Computed values

Sr7Hf(BO3)6 (R-3); derived from the RPA on formation and cohesion (on r2SCAN's orbitals); formation energy per O atom by the RPA: -5.63 eV